DFT results

With DFT (r2SCAN), we obtain for Ti₆Si₈TeS (space group Imm2) a density of 4.46 g/cm³, a cohesive energy of 5.12 eV/atom and a states at Fermi level of 0.312 per eV per atom. With r²SCAN+rVV10, we obtain for Si₁₀As₅Te₅₀S₃₅ glass (at.%) (remark: a learned potential made the glass; the alloy has partly unmixed) a density of 4.24 g/cm³.